compound & space group & system & functional & remark & result \\
\hline
triclinic C$_{15}$H$_{13}$Cl$_{3}$N$_{4}$O$_{3}$S & P$\bar{1}$, triclinic & - & r2SCAN+rVV10 & - & formation energy -0.20 eV per atom \\
tetragonal Sr$_{2}$Pt$_{4}$GaSb$_{3}$ & P$\bar{4}$m2, tetragonal & - & r2SCAN & - & mean Bader charge (Sr) 1.44 e; mean Bader charge (Pt) -1.10 e; mean Bader charge (Ga) 0.47 e; mean Bader charge (Sb) 0.35 e \\
Cu2NiSe2 & Ibam & - & HSE06 & - & sizes of the largest moments within atomic spheres (Ni) 0.89 μB \\
monoclinic Fe$_{13}$Si$_{2}$ & C2/m, monoclinic & (100) face, 11.3 Å film & WC & doubtful: it includes the strain energy of another functional's geometry & surface energy 2.92 J/m² \\
amorphous Ca2Y2O5 on 4H-SiC & - & - & r2SCAN with hybrid band edges & a learned potential made the glass & hole barrier 2.33 eV \\
tetragonal ordered BeTe$_{0.5}$Se$_{0.5}$ & I$\bar{4}$2d, tetragonal & temperature: 300, mass of: Be, mass: 24.3 & Boltzmann equation in r2SCAN+rVV10, with Be's mass set to 24.3 & - & share of the lattice thermal conductivity that is tunnelling between modes at 300 K by the Boltzmann equation in r2SCAN, with one element's mass changed 0.50 %; share of the heat-carrying phonons' scattering that is by four-phonon collisions at 300 K by the Boltzmann equation in r2SCAN, with one element's mass changed 8.3 %; free path beyond which half of the heat is carried at 300 K by the Boltzmann equation in r2SCAN, with one element's mass changed 239.6 nm; lattice thermal conductivity along a at 300 K by the Boltzmann equation in r2SCAN, with one element's mass changed 40.00 W/(m K); lattice thermal conductivity along b at 300 K by the Boltzmann equation in r2SCAN, with one element's mass changed 40.00 W/(m K); lattice thermal conductivity along c at 300 K by the Boltzmann equation in r2SCAN, with one element's mass changed 40.74 W/(m K) \\
NiCo2HfO6 & R3 & +2.4% biaxial strain in the (0001) plane, other dimensions held & PBEsol & doubtful & hole mass (harmonic mean over directions) 4.812 m_e; largest spin moment on one atom 1.466 μB; energy relative to the unstrained cell 17.52 meV/atom \\
TlV on amorphous HfO2 & - & - & r2SCAN with HSE06 band edges & a learned potential made the glass; doubtful & hole barrier 3.949 eV \\
orthorhombic FeInO$_{3}$ & Pnma, orthorhombic & - & r2SCAN+U & - & mean Bader charge (Fe) 1.92 e; mean Bader charge (In) 1.96 e; mean Bader charge (O) -1.29 e \\
tetragonal Y$_{2}$Mo$_{3}$O$_{12}$ & P$\bar{4}$2$_{1}$m, tetragonal & - & r2SCAN & - & highest polar longitudinal frequency 1006 cm-1 \\
tetragonal TaFe$_{2}$Rh & P4/mmm, tetragonal & - & r2SCAN & - & magnetic moment 0.00 μB per atom \\
FePSe & P21/c & at 600 K & r2SCAN & - & lattice thermal conductivity (a) 14 W/(m K); lattice thermal conductivity (b) 15 W/(m K); lattice thermal conductivity (c) 16 W/(m K) \\
trigonal NaYMgCl$_{6}$ & P$\bar{3}$1c, trigonal & - & r2SCAN+rVV10 & - & mean Bader charge (Na) 0.89 e; mean Bader charge (Y) 2.19 e; mean Bader charge (Mg) 1.74 e; mean Bader charge (Cl) -0.80 e \\
monoclinic Sr$_{2}$Cu$_{2}$ThSe$_{5}$ & C2/m, monoclinic & - & r2SCAN+rVV10 & - & field gradient Vzz (Sr) 4.20 ×10²¹ V/m²; field gradient's asymmetry (Sr) 0.29; quadrupole coupling size (Sr) 31.0 MHz; highest NQR line (Sr) 5.13 MHz; field gradient Vzz (Cu) 1.09 ×10²¹ V/m²; field gradient's asymmetry (Cu) 0.00 \\
hexagonal Zr$_{4}$Al$_{3}$ & P6/mmm, hexagonal & - & r2SCAN & - & rms displacement at 298 K (Zr, c) 0.065 Å; rms displacement at 298 K (Zr, perpendicular to c) 0.066 Å; rms displacement at 298 K (Al, c) 0.084 Å; rms displacement at 298 K (Al, perpendicular to c) 0.070 Å \\
orthorhombic Sc$_{2}$Pd$_{6}$Pt & Fmmm, orthorhombic & - & r2SCAN & - & plasma frequency 4.48 eV; rms Fermi velocity 5.29 ×10⁵ m/s; resistivity times mean free path 14.3 ×10⁻¹⁶ Ω m²; lowest plasma frequency 4.08 eV; highest plasma frequency 4.95 eV; resistivity times mean free path along best axis 12.2 ×10⁻¹⁶ Ω m² \\